DFT results

[r²SCAN+U] CeBi2O4S (P4/mmm): cell volume = 129.7 Å³, number of atoms in the cell = 8
[GGA-PBEsol] CaMgSc2Zn4 (R-3m): unit cell volume (hexagonal axes, Z = 3) = 452.2 Å³